Simulation summary

We ran r2SCAN+rVV10 on AgFrPS3 (C2/m, #12) and found that its ΔHf is -0.7 eV atom⁻¹.

We ran PET-OMAD-S+D3(BJ) (machine-learned potential) on In5NP4 (R3m) and found that its ΔHf is 0.0 eV atom⁻¹.

We ran GAM on Cu4ScZr3 (I4/mmm, #139) (I4/mmm-type order, 50% pairs of dissimilar atoms) (remark: doubtful: it includes the strain energy of another functional's geometry) and found that its ΔHf is 0.0 eV atom⁻¹.

When Al3AsInSb3 (Amm2, #38) is calculated with PBEsol+D3(BJ) (remark: doubtful: it includes the strain energy of another functional's geometry), the ΔHf is -0.1 eV atom⁻¹.

We ran r2SCAN on As4NiPd3Ti2Zr (Pm, #6) and found that its ΔHf is -0.8 eV atom⁻¹.

When Ru2HfSi (P4/mmm) is calculated with r2SCAN, the ΔHf is -0.8 eV atom⁻¹.

We ran r2SCAN+rVV10 on Fr2NaPuCl6 (Fm-3m) and found that its ΔHf is -2.4 eV atom⁻¹.

When Fe17O18 (P-1, #2) is calculated with r2SCAN+U, the ΔHf is -1.5 eV atom⁻¹.

When Au5P2Y2 (P4/mmm, #123) is calculated with PBEsol, the ΔHf is -0.5 eV atom⁻¹.

We ran r2SCAN on BeCdP4Si2 (I-4, #82) and found that its ΔHf is -0.3 eV atom⁻¹.

When Sn5Sr3 (Cmcm, #63) is calculated with r2SCAN, the ΔHf is -0.6 eV atom⁻¹.

We ran r2SCAN on BaO6Ti2Y (P4/mmm, #123) and found that its ΔHf is -3.4 eV atom⁻¹.